Compound  Symmetry  System  Method  Result
TlDySe2  R-3m  electrons  r2SCAN + SOC  Seebeck coefficient at 600 K and a carrier concentration of 1e+18 cm⁻³ -747 μV K⁻¹; Seebeck coefficient at 600 K and a carrier concentration of 1e+19 cm⁻³ -549 μV K⁻¹; Seebeck coefficient at 600 K and a carrier concentration of 1e+20 cm⁻³ -353 μV K⁻¹; Seebeck coefficient at 600 K and a carrier concentration of 1e+21 cm⁻³ -169 μV K⁻¹
RbBaPaSe4  I4mm  -  r2SCAN+rVV10  mean Bader basin volume V_Bader of Rb 29.6 Å3; mean Bader basin volume V_Bader of Ba 31.6 Å3; mean Bader basin volume V_Bader of Pa 19.3 Å3; mean Bader basin volume V_Bader of Se 41.0 Å3